DFT results

- Sc2Pd8Au in C2/m: r2SCAN meta-GGA unit-cell volume 350.2 Å³, number of atoms in the cell 22
- Tl2SbBi in I-42d, #122: r2SCAN+rVV10 unit-cell volume 615.1 Å³, number of formula units Z 4
- MgPbAs2 in P3m1, #156: PBEsol+D3 unit-cell volume (Z = 1) 112.0 Å³
- RbK3Na2Sb2 in P3m1: MACE-MPA-0 (machine-learned potential) unit-cell volume 315.0 Å³, number of formula units Z 1
- CdZnSSe in Pmm2, #25: DFT (PBE) unit-cell volume 98.88 Å³, number of formula units Z 1
- Mo2Sb3P2 in Pmmm, #47: r2SCAN+rVV10 unit-cell volume (14 atoms) 297.5 Å³, volume per atom 21.25 Å³
- La4InAgS8 in F-43m, #216: r2SCAN meta-GGA unit-cell volume 1611 Å³, number of formula units Z 4
- CaTaNO2 in P4mm, #99: r2SCAN meta-GGA unit-cell volume (Z = 1) 67.01 Å³